DFT results

Within r2SCAN+U, Mg3VO4 (P2/c) (at 600 K) is found to have a median free path (heat carriers) of 16 nm, a median speed (heat carriers) of 5.1 km/s and a median lifetime (heat carriers) of 3.3 ps.
rhombohedral NaZnHSe (R-3m) (T/K = 300) was studied in r²SCAN, where its median free path (heat carriers) equals 11 nm, its median speed (heat carriers) equals 1.8 km/s and its median lifetime (heat carriers) equals 5.6 ps.